DFT results

Crystal, Symmetry, Functional, Result
SnPSe, Pnna, rev-vdW-DF2, volume of the conventional unit cell 657.0 Å³; number of atoms in the cell 24
PB3O6, C2, DFT (PBEsol), volume of the conventional unit cell 208.3 Å³; number of atoms in the cell 20; volume per atom 10.41 Å³
Ni6PtPd, Fm-3m, EAM (force field), volume of the conventional unit cell 374.0 Å³; number of atoms in the cell 32
sodium nitrite (NaNO₂), Imm2, MACE-MPA-0+D3(BJ) (machine-learned potential), volume of the conventional unit cell 106.6 Å³; number of atoms in the cell 8
Hf2CoAu, P21/m, DFT (PBEsol), volume of the conventional unit cell 139.6 Å³; number of atoms in the cell 8
AuCuNi₂Te₈, C2/m, r²SCAN+rVV10, volume of the conventional unit cell (Z = 2) 576.4 Å³
Cs6AlSb3, P63/m, DFT (PBE), volume of the conventional unit cell (Z = 2) 1115 Å³
In₂Sc₃N₅, R3̄m, PET-OMat-S (machine-learned potential), volume of the conventional unit cell (hexagonal axes) 363.6 Å³; number of formula units Z 3; volume per atom 12.12 Å³
V₂TiN, P4/nmm, r2SCAN meta-GGA, volume of the conventional unit cell (Z = 2) 92.96 Å³
InSnBi, F-43m, PET-OMat-S (machine-learned potential), volume of the conventional unit cell (Z = 4) 419.9 Å³; volume per atom 34.99 Å³
AlCo₂Mn, Fm3̄m, DFT (PBEsol), volume of the conventional unit cell 177.9 Å³; number of atoms in the cell 16
W₂NbCN₂, P6̄m2, DFT-LDA, volume of the conventional unit cell (Z = 1) 61.17 Å³
La2SbI2, R-3m, r²SCAN+rVV10, volume of the conventional unit cell (hexagonal axes) 586.8 Å³; number of formula units Z 3
C₁₀H₆O₆, C2/c, r²SCAN+D4, volume of the conventional unit cell 865.5 Å³; number of atoms in the cell 88
NbTa₂Se₄, C2/m, r2SCAN meta-GGA, volume of the conventional unit cell (14 atoms) 283.4 Å³
beta-magnesium silver antimonide, -, r2SCAN meta-GGA, volume of the conventional unit cell 133.1 Å³; number of atoms in the cell 6